Computed values

cubic vanadium chromium iridium silicide (VCrIrSi) (F-43m) by DFT (r2SCAN) → vanadium 3d density of states at the Fermi energy per eV per vanadium atom 0.27, chromium 3d density of states at the Fermi energy per eV per chromium atom 0.53, iridium 5d density of states at the Fermi energy per eV per iridium atom 0.20, silicon 3p density of states at the Fermi energy per eV per silicon atom 0.018